Simulation summary

Task: estimate the a constant relaxation time in PBEsol with spin-orbit coupling result for TbAlGeTe (space group P3m1) (temperature: 300, doping: 20).
Answer: n-type Seebeck coefficient S (CRTA, n = 10²⁰ cm⁻³, T = 300 K) -51 μV K⁻¹ and p-type Seebeck coefficient S (CRTA, p = 10²⁰ cm⁻³, T = 300 K) 27 μV K⁻¹